DFT results

Formula	Space group	Case	Theory	Remark	Result
Sr2ScSbO6	P21/c	Sc vacancy, in the growth that favours it most	r2SCAN with HSE06 band edges	-	formation energy E_f of the defect with charge +2 for a Fermi level at the top of the valence band 3.23 eV; formation energy E_f of the defect with charge +1 for a Fermi level at the top of the valence band 4.12 eV; formation energy E_f of the defect with charge 0 for a Fermi level at the top of the valence band 5.38 eV; formation energy E_f of the defect with charge -2 for a Fermi level at the top of the valence band 7.75 eV; formation energy E_f of the defect with charge -3 for a Fermi level at the top of the valence band 9.28 eV
type-II clathrate germanium	Fd-3m	Al_Ge defect, 96g site at (0.07, 0.07, 0.37), under growth conditions most favorable to the defect	r2SCAN with HSE06 band edges	-	formation energy E_f of the defect with charge 0 for a Fermi level at the top of the valence band 1.15 eV; formation energy E_f of the defect with charge -1 for a Fermi level at the top of the valence band 1.40 eV
tetragonal Cd3BeS4	I-42m	S_Cd defect, 2a position (0, 0, 0), optimal growth conditions for forming this defect	r2SCAN with HSE06 band edges	further charges may be stable	formation energy E_f of the defect with charge -2 for a Fermi level at the top of the valence band 5.59 eV
perovskite bismuth indate	Pna2_1	Cl_O defect, 4a position (0.17, 0.16, 0.23), optimal growth conditions for forming this defect	r2SCAN with HSE06 band edges	-	formation energy E_f of the defect with charge +1 for a Fermi level at the top of the valence band 0.08 eV; formation energy E_f of the defect with charge 0 for a Fermi level at the top of the valence band 3.31 eV; formation energy E_f of the defect with charge -1 for a Fermi level at the top of the valence band 7.15 eV